Computed values

| crystal | symmetry | functional | result |
|---|---|---|---|
| Ac2CoFeO6 | P4/mmm | r2SCAN+U shifted to the HSE06 gap | refractive index at 589 nm (across c) 2.49; refractive index at 589 nm (along c) 2.45 |
| Ca2AgNi2V3O12 | I4_1/acd, #142 | r2SCAN+U shifted to the HSE06 gap | refractive index at 589 nm (across c) 2.18; refractive index at 589 nm (along c) 2.17 |
| InAlCl6 | C2, #5 | r2SCAN+rVV10 shifted to the HSE06 gap | refractive index at 589 nm (perpendicular to the ab plane) 1.80; refractive index at 589 nm (along a) 1.85; refractive index at 589 nm (along b) 1.85 |
| Li3NdTm2Se6 | C2/m, #12 | r2SCAN shifted to the HSE06 gap | refractive index at 589 nm (perpendicular to the ab plane) 2.54; refractive index at 589 nm (along a) 2.69; refractive index at 589 nm (along b) 2.69 |
| NaMnScF6 | P4_2nm, #102 | r2SCAN+U shifted to the HSE06 gap | refractive index at 589 nm (across c) 1.46; refractive index at 589 nm (along c) 1.49 |
| Gd2Mn3Sb4S12 | P-1, #2 | r2SCAN shifted to the HSE06 gap | refractive index at 589 nm (at 15° from c) 3.44; refractive index at 589 nm (at 48° from a) 3.60; refractive index at 589 nm (at 40° from b) 3.79 |
| CaLaAgS3 | Cmcm, #63 | r2SCAN shifted to the HSE06 gap | refractive index at 589 nm (along a) 2.64; refractive index at 589 nm (along b) 2.59; refractive index at 589 nm (along c) 2.57 |
| Li2BiPuO6 | R-3 | r2SCAN shifted to the HSE06 gap | refractive index at 589 nm (across c) 3.14; refractive index at 589 nm (along c) 3.77 |
| LiZnVO4 | Imma, #74 | r2SCAN shifted to the HSE06 gap | refractive index at 589 nm (along a) 2.19; refractive index at 589 nm (along b) 2.17; refractive index at 589 nm (along c) 2.17 |
| Tl2PbCeS4 | P2/m, #10 | r2SCAN shifted to the HSE06 gap with spin–orbit coupling | refractive index at 589 nm (at 37° from c) 3.21; refractive index at 589 nm (along b) 3.29; refractive index at 589 nm (at 19° from a) 3.36 |
| Na2TbYSe4 | P2/m, #10 | r2SCAN+rVV10 shifted to the HSE06 gap | refractive index at 589 nm (perpendicular to the ab plane) 2.41; refractive index at 589 nm (along a) 2.58; refractive index at 589 nm (along b) 2.58 |
| Sn2As2Se5 | P-3m1, #164 | r2SCAN+rVV10 shifted to the HSE06 gap | refractive index at 589 nm (across c) 4.58; refractive index at 589 nm (along c) 6.23 |